Simulation summary

Formula; Space group; Theory; Result
TlAg₆Sc₅(SeO₄)₁₂; C2/m; DFT-r2SCAN; unit-cell volume (144 atoms) 2125 Å³
LiCu₃ZnSi₂S₇; Cc; DFT-HSE06; volume of the conventional unit cell (56 atoms) 1030 Å³
IrNi₂GaB; P4/mmm; optB86b-vdW; conventional cell volume (Z = 1) 59.69 Å³
Ca₂Cu₂ZrS₅; C2/m; DFT-r2SCAN; unit cell volume (Z = 2) 387.8 Å³
LiAuS; Fddd; DFT-PBE; "volume of the conventional unit cell 931.6 Å³; number of formula units Z 16"
MgZr₂Au₃; P4/mmm; PET-OMAD-S (machine-learned potential); "volume of the unit cell 110.1 Å³; number of formula units Z 1; volume per atom 18.35 Å³"
BeCdSe₂; Cm; PET-OMat-S (machine-learned potential); unit-cell volume (16 atoms) 365.2 Å³
Co₃Cu₂; R3̄m; DFT-r2SCAN; "volume of the conventional unit cell (hexagonal axes) 165.5 Å³; number of formula units Z 3"